First-principles data

La<sub>2</sub>Pt<sub>6</sub>GaB in I4mm
functional: r²SCAN
EFG V<sub>zz</sub> (La): 2.38 ×10²¹ V/m²
magnitude of e²qQ/h at the La site: 11.9 MHz
La NQR frequency ν<sub>NQR</sub> (highest line): 2.54 MHz
EFG V<sub>zz</sub> (Ga): -4.31 ×10²¹ V/m²
EFG asymmetry (Ga): 0.00

ZrPdCuAl in P6<sub>3</sub>mc
functional: r²SCAN
EFG V<sub>zz</sub> (Al): 3.81 ×10²¹ V/m²
EFG asymmetry (Al): 0.00
magnitude of e²qQ/h at the Al site: 13.5 MHz
Al NQR frequency ν<sub>NQR</sub> (highest line): 4.05 MHz